Calculated properties

Compound, Symmetry, Theory, Remark, Result
CaCu2GeS4, I-42m, r²SCAN, signs depend on the cell's orientation, second harmonic generation (SHG) coefficient d14 -18.6 pm/V
Ca2B2O5, P212121, r²SCAN, signs depend on the cell's orientation, second harmonic generation (SHG) coefficient d14 0.08 pm/V
LaScO2S, P4mm, r²SCAN, signs depend on the cell's orientation, second harmonic generation (SHG) coefficient d33 18.8 pm/V; second harmonic generation (SHG) coefficient d31 -7.78 pm/V
BaSrInNbO6, F-43m, r²SCAN, signs depend on the cell's orientation, second harmonic generation (SHG) coefficient d14 -0.33 pm/V